Simulation summary

* orthorhombic SrCaGaSi [Amm2], Ta at the Ca position, sublattice concentration 1/7: HSE substitution energy E_sub 2.83 eV